First-principles data

Formula & Space group & Theory & Result \\
\hline
Sc5Rh4In & P4/mmm & DFT-r2SCAN & unscreened free-electron (Drude) plasma energy 3.87 eV; smallest principal value of unscreened ħω_p 3.80 eV; lowest-energy plasmon 11.57 eV; localised surface plasmon Q factor (−ε1/ε2) for 633 nm light 0.24; percentage of solar radiation absorbed by an opaque slab 43 %; visible transmittance T_vis at a film thickness of 10 nm 39 % \\
Rh3SnH & Pm-3m & DFT-r2SCAN & unscreened free-electron (Drude) plasma energy 4.08 eV; lowest-energy plasmon 14.38 eV; percentage of solar radiation absorbed by an opaque slab 40 %; visible transmittance T_vis at a film thickness of 10 nm 12 %; mean ε2 over 800–2500 nm (interband only, no Drude term) 31 \\
Ti3Pt & Pm-3n & DFT-r2SCAN & unscreened free-electron (Drude) plasma energy 3.13 eV; smallest principal value of unscreened ħω_p 3.08 eV; lowest-energy plasmon 13.50 eV; localised surface plasmon Q factor (−ε1/ε2) for 633 nm light 0.41; percentage of solar radiation absorbed by an opaque slab 37 %; visible transmittance T_vis at a film thickness of 10 nm 21 % \\
Pt2Si3 & Pnma & DFT-r2SCAN & unscreened free-electron (Drude) plasma energy 3.91 eV; smallest principal value of unscreened ħω_p 1.80 eV; lowest-energy plasmon 20.71 eV; percentage of solar radiation absorbed by an opaque slab 49 %; visible transmittance T_vis at a film thickness of 10 nm 25 %; energy width ΔE of the hyperbolic window 0.00 eV \\
Ca8CuN2 & C2/m & DFT-r2SCAN & unscreened free-electron (Drude) plasma energy 2.29 eV; smallest principal value of unscreened ħω_p 1.89 eV; lowest-energy plasmon 4.67 eV; width of the transparent region above the plasmon frequency 0.00 eV; localised surface plasmon Q factor (−ε1/ε2) for 633 nm light 0.24; percentage of solar radiation absorbed by an opaque slab 51 % \\
Sc4CoGe8 & Pmm2 & DFT-r2SCAN & unscreened free-electron (Drude) plasma energy 3.78 eV; smallest principal value of unscreened ħω_p 2.22 eV; lowest-energy plasmon 16.68 eV; percentage of solar radiation absorbed by an opaque slab 41 %; visible transmittance T_vis at a film thickness of 10 nm 23 %; energy width ΔE of the hyperbolic window 0.00 eV \\
Zr2CO & C2/c & DFT-r2SCAN & unscreened free-electron (Drude) plasma energy 4.98 eV; smallest principal value of unscreened ħω_p 3.17 eV; lowest-energy plasmon 16.60 eV; localised surface plasmon Q factor (−ε1/ε2) for 633 nm light 1.1; percentage of solar radiation absorbed by an opaque slab 33 %; visible transmittance T_vis at a film thickness of 10 nm 46 % \\
La4Bi4O3S8F & I-42m & r²SCAN+rVV10 & unscreened free-electron (Drude) plasma energy 2.91 eV; smallest principal value of unscreened ħω_p 0.15 eV; lowest-energy plasmon 1.30 eV; width of the transparent region above the plasmon frequency 0.26 eV; percentage of solar radiation absorbed by an opaque slab 61 %; visible transmittance T_vis at a film thickness of 10 nm 43 % \\